Simulation summary

| Compound | Symmetry | Case | Theory | Result |
|---|---|---|---|---|
| PdCrSnO6 | P42nm | - | r²SCAN | highest mode slope 5.6 cm-1/GPa; highest mode Gruneisen parameter 1.67; least Gruneisen parameter of modes from 50 cm-1 -7.1; bulk modulus 227 GPa |
| gamma-Ag2WO4 | Fd-3m | - | r²SCAN | largest acousto-optic figure of merit for longitudinal sound 23.55 10⁻¹⁵ s³/kg; largest Brillouin figure n⁷p²/ρv 339.4 10⁻⁹ m² s/kg; change of the mean refractive index with pressure 12.28 10⁻³ per GPa; largest stress-optic coefficient 33.96 per TPa |
| InGaSSe | R3m | +1.6% biaxial strain parallel to (0001) | r2SCAN+D3(BJ) | computed smallest direct gap 0.748 eV |
| BiAlTeO6 | P-31c | electrons | HSE06 + SOC | highest power factor over relaxation time (600 K) 18 ×10¹⁰ W/(m K² s); highest power factor over relaxation time (900 K) 25 ×10¹⁰ W/(m K² s) |
| HfRhAu2 | Cmcm | - | r²SCAN | interband ε2 (3 eV) 20; interband ε2 (5 eV) 10 |
| full-Heusler NbFe2Al | - | +1% biaxial strain parallel to (110) | GGA-PBEsol | volume 13 Å³/atom |
| La2PdPt3Sn2 | P3m1 | - | r²SCAN | electrons per atom (filled shells, La 5d) 2.1; band centre from the Fermi level (filled shells, La 5d) -2.84 eV; electrons per atom (filled shells, La 4f) 0.2; band centre from the Fermi level (filled shells, La 4f) -2.28 eV; electrons per atom (filled shells, Pd 4d) 9.3; band centre from the Fermi level (filled shells, Pd 4d) -3.13 eV |
| Cs2Lu7CCl18 | R-3 | - | r2SCAN+rVV10 | volume 26 Å³/atom |
| La3Al2Ge3 | Cmcm | - | r²SCAN | energy above hull 94 meV/atom; cohesive energy 4.57 eV/atom; density 5.94 g/cm³ |
| GdH2Cl | R-3m | - | r2SCAN+rVV10 | formation energy -1.4 eV/atom |
| CsMnIrH6 | P4/nmm | - | r²SCAN | magnetic moment 0.0 μB/atom |
| BaCu2ZrS4 | I222 | - | r²SCAN | volume 24 Å³/atom |